Computed values

According to r2SCAN with HSE06 band edges, nitrogen substituting for selenium (N(Se)) in ordered Ba0.5Sr0.5CuSeF (space group P4mm) (site 1a at 0 0 0.5) has an emission width at 300 K (electron capture at charge 0) of 0.41 eV.
At the r2SCAN level, ordered In0.75Al0.25P0.5Sb0.5 (space group Amm2) shows an energy relative to the Cmm2 order of 5.765 meV/atom.
At the r2SCAN+rVV10 with HSE06 band edges level, the Mn5Ge3(0001) [P63/mcm]/SrZn2P2(0001) [P-3m1] contact (remark: this method failed a lab check: a barrier's change between two metals on one substrate) shows an electron barrier of 1.19 eV and a hole barrier of 0.26 eV.
At the r2SCAN+rVV10 level, C10H9ClO3 (space group P-1) shows a field gradient Vzz (Cl) of 35.0 ×10²¹ V/m², a field gradient's asymmetry (Cl) of 0.02, a quadrupole coupling size (Cl) of 69.2 MHz and a highest NQR line (Cl) of 34.6 MHz.